When AlSiCN [Pmc21, no. 26] is calculated with DFT-r2SCAN, the volume is 10.4 Å³/atom.

When CaY3S4 [Pmmm] is calculated with DFT-r2SCAN, the heat of formation is -2.31 eV atom⁻¹.

We ran r2SCAN with HSE06 band edges on a native yttrium interstitial (Y_i) in Y2(CN2)3 [R-3c, no. 167] and found that its (3+/+) transition level above the valence band is 2.89 eV, its (3+/+) transition level below the conduction band is 2.34 eV, its (+/−) transition level above the valence band is 3.96 eV, its (+/−) transition level below the conduction band is 1.27 eV, its (−/3−) transition level above the valence band is 4.55 eV and its (−/3−) transition level below the conduction band is 0.68 eV.

We ran PBEsol+D3 on BeCdSn2SbAs3 [Cm, no. 8] (remark: doubtful: it includes the strain energy of another functional's geometry) and found that its heat of formation is -0.07 eV atom⁻¹.

When C17H16ClNO2 [P-1, no. 2] is calculated with r2SCAN+rVV10, the valence-band hole effective mass at an angle of 6° to a is 22 m_0 and the hole mass mh at 7 degrees from [01−1] is 42 m_0.

When Zn4B6O12S [I-43m, no. 217] is calculated with DFT-r2SCAN, the high-frequency dielectric constant is 3.26, the ε_ion is 4.14, the refractive index n is 1.81, the birefringence is 0.000, the reflectivity below the band gap is 0.082 and the αe is 22.7 Å³ per formula unit.

We ran DFT-r2SCAN on LaMgMnSi2 [I-4m2, no. 119] and found that its volume is 20.0 Å³/atom.

When Al2HfSe5 [C2/m, no. 12] is calculated with r2SCAN+rVV10, the volumetric mass density is 4.97 g/cm3, the energy above the lowest-energy combination of other phases is 43 meV per atom and the E_coh is 4.62 eV atom⁻¹.

When Mg3Zn9Ga2 [Immm, no. 71] is calculated with DFT-r2SCAN, the Zn 3d electron count per atom (filled states) is 10, the centre of gravity of the occupied Zn 3d states with respect to the Fermi energy is -7.80 eV, the Ga 4s electron count per atom (filled states) is 1.6, the centre of gravity of the occupied Ga 4s states with respect to the Fermi energy is -6.76 eV, the Ga 4p electron count per atom (filled states) is 3.5 and the centre of gravity of the occupied Ga 4p states with respect to the Fermi energy is -3.71 eV.

We ran DFT-r2SCAN on CaIn6Ga [P4/mmm] and found that its reflectance (λ = 450 nm) is 84 %, its reflectance (λ = 550 nm) is 85 %, its reflectance (λ = 633 nm) is 86 % and its reflectance (λ = 650 nm) is 86 %.

We ran r2SCAN+U on BaCoO2(01-11) [P3121, no. 152] (terminated by a half-occupied layer of O over a half-occupied layer of Ba, a half-occupied layer of O and Co) and found that its atom-projected moment m of the Co atoms closest to the surface is 2.31 μB.

We ran DFT-HSE06 on HoYAg2Te4 [Cmm2, no. 35] (remark: 4f levels left out) and found that its computed Eg^dir is 1.48 eV, its computed Eg^SOC is 1.38 eV and its computed direct band gap with SOC is 1.43 eV.